DFT (r2SCAN) predicts that trigonal Li63Al8N8 (No. 156) has a formation energy of -0.32 eV/atom.

DFT (r2SCAN) predicts that tetragonal MnPd12Pt3 (No. 123) has a magnetisation of 0.44 T and a spin polarisation at Fermi level of -37 %.